Calculated properties

crystal & symmetry & theory & remark & result \\
\hline
Al$_{5}$Rh$_{6}$Ti & Cmmm, #65 & optPBE-vdW & - & unit cell volume (24 atoms) 332.8 Å³; volume per atom 13.87 Å³ \\
MgCdGe2O6 & R3 & DFT-PBE & - & conventional cell volume (hexagonal axes) 327.4 Å³; number of atoms in the cell 30 \\
Y$_{2}$PTe & R3m, #160 & r²SCAN+rVV10 & - & volume of the unit cell (hexagonal axes, 12 atoms) 309.6 Å³ \\
CoTa & Cmcm, #63 & EAM (force field) & doubtful: it relaxed to a cell whose proportions differ from the given one's by over 8% & volume of the unit cell (Z = 12) 347.4 Å³ \\
Au & R-3m, #166 & EAM (force field) & - & unit-cell volume (hexagonal axes) 152.7 Å³; number of atoms in the cell 9; volume per atom 16.97 Å³ \\
Fe$_{3}$CrO$_{6}$ & R3, #146 & BLYP & - & unit cell volume (hexagonal axes, Z = 3) 311.4 Å³ \\
Mg$_{2}$SrSb$_{2}$ & P-3m1, #164 & r²SCAN+rVV10 & - & unit-cell volume 150.2 Å³; number of formula units Z 1; volume per atom 30.03 Å³ \\
NbWSi4 & Cmmm & DFT-PBEsol & - & cell volume 166.5 Å³; number of formula units Z 2 \\
NbScCa$_{2}$O$_{6}$ & R-3, #148 & DFT-PBEsol & - & cell volume (hexagonal axes, 30 atoms) 366.5 Å³ \\
AgSe$_{2}$O$_{5}$ & C2/c, #15 & LDA+U & - & unit cell volume (Z = 4) 412.7 Å³; volume per atom 12.90 Å³ \\
MgSnF6 & P312 & DFT (LDA) & - & unit cell volume (Z = 1) 94.81 Å³; volume per atom 11.85 Å³ \\
TlCl & Fm-3m, #225 & revPBE & - & volume of the conventional unit cell 301.6 Å³; number of atoms in the cell 8; volume per atom 37.70 Å³ \\
ZrHf$_{2}$S$_{5}$Se & P3m1, #156 & r²SCAN+rVV10 & - & cell volume V 206.2 Å³; number of atoms in the cell 9; volume per atom 22.91 Å³ \\
InCuAu$_{2}$Sb & P3m1, #156 & PET-OMAD-S (machine-learned potential) & - & unit cell volume 98.55 Å³; number of atoms in the cell 5 \\
V3Mo2Cr2 & C2/m & DFT (r2SCAN) & - & unit cell volume 190.3 Å³; number of formula units Z 2 \\
ZnMgTe$_{2}$ & P3m1, #156 & DFT (r2SCAN) & - & unit cell volume 124.5 Å³; number of atoms in the cell 4; volume per atom 31.11 Å³ \\
FeCoBa$_{4}$N$_{4}$ & P4/mmm, #123 & DFT (r2SCAN) & - & conventional cell volume 218.7 Å³; number of atoms in the cell 10 \\
Rb2PbHfSe4 & P1 & DFT-PBEsol & - & cell volume 706.9 Å³; number of atoms in the cell 24 \\
KAg5F6 & C2/m & DFT (r2SCAN) & - & unit cell volume 365.8 Å³; number of formula units Z 2 \\
Ca2Au4InGa3 & P-4m2 & DFT (r2SCAN) & - & unit cell volume 210.9 Å³; number of formula units Z 1 \\
GaInN$_{2}$ & I-42d, #122 & r²SCAN+rVV10 & - & unit-cell volume (16 atoms) 211.5 Å³ \\
Co$_{2}$CaSi & R-3m, #166 & DFT (r2SCAN) & - & cell volume V (hexagonal axes, 12 atoms) 215.4 Å³ \\
NiAuPtFe & Pmmm, #47 & PET-OMat-S (machine-learned potential) & - & volume of the unit cell 56.89 Å³; number of atoms in the cell 4 \\
MgZnIn4O8 & R3m & DFT (r2SCAN) & - & conventional cell volume (hexagonal axes, 42 atoms) 529.5 Å³ \\
Mg$_{2}$Tl$_{3}$F$_{7}$ & I4/mmm, #139 & DFT (r2SCAN) & - & unit cell volume 364.8 Å³; number of formula units Z 2 \\
TlNiSe & C2/m, #12 & DFT (r2SCAN) & - & volume of the unit cell (12 atoms) 269.5 Å³ \\
CaTeO4 & Pbcn & r²SCAN+rVV10 & - & volume of the unit cell (24 atoms) 328.1 Å³ \\
AlEuLiO$_{3}$ & Cc, #9 & DFT (r2SCAN) & - & unit-cell volume 308.9 Å³; number of formula units Z 4 \\
L10 NiFe & - & SevenNet-0 (machine-learned potential) & - & unit cell volume 22.60 Å³; number of atoms in the cell 2 \\
SnZr$_{2}$C MAX phase & P6$_{3}$/mmc, #194 & r²SCAN+rVV10 & - & cell volume (8 atoms) 143.4 Å³; volume per atom 17.93 Å³ \\
Zn3Y & Pm-3m & PET-MAD-S 1.6 (machine-learned potential) & - & cell volume 75.29 Å³; number of atoms in the cell 4; volume per atom 18.82 Å³ \\
RbAgSe4 & P212121 & r²SCAN+rVV10 & - & volume of the conventional unit cell 677.3 Å³; number of formula units Z 4 \\